[vdW-DF3-opt2] Nb2PtAl3 (space group R-3m): unit cell volume (hexagonal axes) = 281.2 Å³, number of formula units Z = 3
[r2SCAN+U] Ba4NpTa3O12 (space group Im-3m): cell volume (Z = 2) = 586.0 Å³
[MACE-MPA-0 (machine-learned potential)] Li3TlTe3 (space group Pm-3m): unit cell volume = 223.1 Å³, number of formula units Z = 1
[r2SCAN] AgCaSF (space group P4/nmm): unit cell volume (8 atoms) = 136.9 Å³
[PBE] TiNbO4 (space group Pmn21): volume of the conventional unit cell (Z = 2) = 136.2 Å³, volume per atom = 11.35 Å³
[PET-OMat-S+D3(BJ) (machine-learned potential)] InSeI (indium selenoiodide) (space group P3m1): unit-cell volume (Z = 1) = 91.92 Å³, volume per atom = 30.64 Å³
[PBE0] Au3Hf (space group Pmmn): conventional cell volume = 144.0 Å³, number of formula units Z = 2, volume per atom = 18.00 Å³
[r2SCAN+rVV10] Sb4Se3S3 (space group P2/m): unit-cell volume = 257.9 Å³, number of formula units Z = 1
[r2SCAN+rVV10] TiTeSe (space group P3m1): volume of the conventional unit cell = 74.64 Å³, number of atoms in the cell = 3
[r2SCAN+U] Tc2NiTlO8 (space group C2/m): cell volume (24 atoms) = 396.7 Å³, volume per atom = 16.53 Å³
[optB88-vdW] ZrHfS4 (space group P2/m): unit cell volume (6 atoms) = 135.6 Å³
[PBE] TaZrB4 (space group P6/mmm): unit cell volume (Z = 1) = 58.20 Å³
[PBE] MnZrBa2O6 (space group P4/mmm): cell volume V = 138.7 Å³, number of atoms in the cell = 10
[r2SCAN] Co2FeSn3 (space group Cmmm) (remark: not the ground state; doubtful: it relaxed to a cell whose proportions differ from the given one's by over 8%): unit cell volume (12 atoms) = 209.6 Å³
[PBEsol] Ir4Ru5Ni (space group P4/mmm): cell volume (Z = 1) = 133.6 Å³
[PBEsol] Pb2STe (space group R-3m): volume of the conventional unit cell (hexagonal axes, 12 atoms) = 349.9 Å³